formula & space group & theory & result & experimental value \\
\hline
β-bismuth oxide & - & r²SCAN & shear modulus 30 GPa; Young's modulus E 70 GPa & Bi2O3 (β (tetragonal)): Young's modulus = 90 GPa (490 nm film on fused quartz, (021) oriented, nanoindentation) \\
La3Cu2Sn2 & Immm, #71 & r²SCAN & shear modulus 25.5 GPa; Young's modulus E 67.1 GPa; Poisson coefficient 0.32; mass per unit volume 6.71 g/cc; inverse volume compressibility 60.2 GPa; universal elastic anisotropy index 0.95 & - \\
VMo2O6 & P42/mnm, #136 & r²SCAN & shear modulus 126 GPa; Young's modulus E 325 GPa & - \\
Au5GaSb & P4/mmm, #123 & r²SCAN & shear modulus 19.0 GPa; Young's modulus E 53.9 GPa; Poisson coefficient 0.42; mass per unit volume 14.3 g/cc; inverse volume compressibility 108 GPa; universal elastic anisotropy index 0.34 & - \\
SrCu3Zn2 & Cmcm, #63 & r²SCAN & shear modulus 27.6 GPa; Young's modulus E 73.5 GPa; Poisson coefficient 0.33; mass per unit volume 6.52 g/cc; inverse volume compressibility 71.3 GPa; universal elastic anisotropy index 0.42 & - \\
BaCa2(AsO4)2 & R-3, #148 & r2SCAN+rVV10 & shear modulus 42 GPa; Young's modulus E 110 GPa & - \\
Ti3CuGa2 & P4/mmm, #123 & r²SCAN & shear modulus 71.8 GPa; Young's modulus E 182 GPa; Poisson coefficient 0.26; mass per unit volume 6.37 g/cc; inverse volume compressibility 129 GPa; universal elastic anisotropy index 0.83 & - \\
lanthanum yttrium sulfide & Pnma, #62 & r²SCAN & shear modulus 37.2 GPa; Young's modulus E 96.7 GPa; Poisson coefficient 0.30; mass per unit volume 4.58 g/cc; inverse volume compressibility 79.0 GPa; universal elastic anisotropy index 0.61 & - \\